DFT results

## La₂Sn₂Y₃ in C2/m, monoclinic
r2SCAN meta-GGA results
Sn 5s orbital occupancy per atom: 1.3
tin 5s band centre (filled states only, Fermi level at zero): -7.29 eV
Sn 5p orbital occupancy per atom: 3.2
tin 5p band centre (filled states only, Fermi level at zero): -1.91 eV

## Al₄Ge₂LaPd in R3̄m, rhombohedral
r2SCAN meta-GGA results
La 5d orbital occupancy per atom: 2.0
lanthanum 5d band centre (filled states only, Fermi level at zero): -2.70 eV
La 4f orbital occupancy per atom: 0.2
lanthanum 4f band centre (filled states only, Fermi level at zero): -1.68 eV
Pd 4d orbital occupancy per atom: 9.3
palladium 4d band centre (filled states only, Fermi level at zero): -4.61 eV

## AuLiTe₂Tl₂ in Ibam, orthorhombic
r2SCAN+rVV10 results
Tl 6s orbital occupancy per atom: 1.9
centroid of the occupied Tl 6s PDOS (E_VBM = 0): -5.20 eV
Tl 6p orbital occupancy per atom: 1.1
Au 5d orbital occupancy per atom: 9.8
centroid of the occupied Au 5d PDOS (E_VBM = 0): -3.82 eV
Te 5s orbital occupancy per atom: 1.8

## Ga₂In₅Sn₂ in C2/m, monoclinic
r2SCAN meta-GGA results
Ga 4p orbital occupancy per atom: 2.2
gallium 4p band centre (filled states only, Fermi level at zero): -3.42 eV
Sn 5s orbital occupancy per atom: 1.5
tin 5s band centre (filled states only, Fermi level at zero): -6.61 eV
Sn 5p orbital occupancy per atom: 2.4
tin 5p band centre (filled states only, Fermi level at zero): -2.94 eV

## perovskite LaNO₂Zr
r2SCAN meta-GGA results
O 2p orbital occupancy per atom: 4.9
centroid of the occupied O 2p PDOS (E_VBM = 0): -3.43 eV
N 2p orbital occupancy per atom: 4.1
centroid of the occupied N 2p PDOS (E_VBM = 0): -1.29 eV

## C₃H₁₄FInN₂O₆P₂ in P1̄, triclinic
r2SCAN+rVV10 results
In 5p orbital occupancy per atom: 0.7
centroid of the occupied In 5p PDOS (E_VBM = 0): -4.14 eV
C 2p orbital occupancy per atom: 3.0
centroid of the occupied C 2p PDOS (E_VBM = 0): -4.22 eV
P 3p orbital occupancy per atom: 1.5
centroid of the occupied P 3p PDOS (E_VBM = 0): -4.74 eV

## AcCsMgS₃ in P2₁/m, monoclinic
r2SCAN+rVV10 results
Cs 5p orbital occupancy per atom: 6.0
centroid of the occupied Cs 5p PDOS (E_VBM = 0): -7.30 eV
Ac 6d orbital occupancy per atom: 1.8
Ac 5f orbital occupancy per atom: 0.5
centroid of the occupied Ac 5f PDOS (E_VBM = 0): -1.89 eV
S 3p orbital occupancy per atom: 5.0

## GaIn₄IrLa in P4/mmm, tetragonal
r2SCAN meta-GGA results
La 5d orbital occupancy per atom: 2.5
lanthanum 5d band centre (filled states only, Fermi level at zero): -2.48 eV
La 4f orbital occupancy per atom: 0.2
lanthanum 4f band centre (filled states only, Fermi level at zero): -1.27 eV
Ir 5d orbital occupancy per atom: 8.1
iridium 5d band centre (filled states only, Fermi level at zero): -2.69 eV

## NaPaNpSe4 in Imma
r2SCAN+rVV10 results
Se 4p orbital occupancy per atom: 4.6
centroid of the occupied Se 4p PDOS (E_VBM = 0): -3.08 eV

## Cl₆Cu₂LiPb in C2, monoclinic
r2SCAN+U+rVV10 results
Pb 6s orbital occupancy per atom: 2.0
centroid of the occupied Pb 6s PDOS (E_VBM = 0): -6.76 eV
Pb 6p orbital occupancy per atom: 1.2
Cu 3d orbital occupancy per atom: 9.6
centroid of the occupied Cu 3d PDOS (E_VBM = 0): -2.54 eV
Cl 3p orbital occupancy per atom: 5.6

## Tb2Mn3Cu9P7 in P-6
r2SCAN meta-GGA results
Tb 5d orbital occupancy per atom: 2.4
Mn 3d orbital occupancy per atom: 5.6
manganese 3d band centre (filled states only, Fermi level at zero): -3.56 eV
Cu 3d orbital occupancy per atom: 9.7
copper 3d band centre (filled states only, Fermi level at zero): -3.98 eV
P 3p orbital occupancy per atom: 4.3

## FeV₂W in P4/mmm, tetragonal
r2SCAN meta-GGA results
V 3d orbital occupancy per atom: 3.9
vanadium 3d band centre (filled states only, Fermi level at zero): -2.01 eV
W 5d orbital occupancy per atom: 5.1
tungsten 5d band centre (filled states only, Fermi level at zero): -2.50 eV
Fe 3d orbital occupancy per atom: 6.7
iron 3d band centre (filled states only, Fermi level at zero): -2.73 eV